Formula	Symmetry	Case	Method	Remark	Surface energy γ [J/m2]	experimental value
CoAlGeO5	P-1, No. 2	(10-2) face, treated as non-magnetic	r2SCAN meta-GGA	-	1.6	-
Mn2Fe	C2/c, No. 15	(001) face, 5.9 Å thick film	r2SCAN meta-GGA	doubtful	3.2	-
MgO	P6_3/mmc, No. 194	(10-10) face	r2SCAN meta-GGA	-	1.7	MgO (Fm-3m): surface energy = 1.2 J/m² (single crystal, solid-vapour)
Ti6CoS2	P-62m, No. 189	(10-10) face, 11.6 Å thick film	MACE-MPA-0 (machine-learned potential)	-	1.3	-
In2SbP	I-42d, No. 122	(211) face	r2SCAN meta-GGA	-	0.6	-
BaMgSi	Pnma, No. 62	(010) face, 9.5 Å thick film	PBEsol+D3	-	1.0	-
Cu2SnTe3	Imm2, No. 44	(010) face, Te-terminated, with Cu beneath	r2SCAN+rVV10	-	0.4	-
Sr3YZn4	P4/mmm	(110) surface, 13.2 Å film	r2SCAN+D3(BJ)-ATM	-	0.8	-
Nb2SC MAX phase	P6_3/mmc, No. 194	(11-20) face, 4.9 Å thick film	PET-OMat-S (machine-learned potential)	-	1.8	-
Nb3Ge	P4/mmm, No. 123	(100) face	r2SCAN meta-GGA	-	1.7	-
WRe3C2	P-6m2, No. 187	(10-13) face	r2SCAN meta-GGA	-	3.9	-
YRh4Ge2	Pnma, No. 62	(102) face	r2SCAN meta-GGA	-	1.8	-
IrCuB	Fdd2, No. 43	(100) face, 8.6 Å thick film	r2SCAN meta-GGA	-	2.1	-
Ba3Sc2W2O12	Pn-3m, No. 224	(310) face	r2SCAN meta-GGA	-	1.1	-
BaTiO3	P6_3/mmc, No. 194	(10-11) face	r2SCAN meta-GGA	-	1.0	-
In4GeS3	I4/mmm, No. 139	(101) face	r2SCAN meta-GGA	-	0.5	-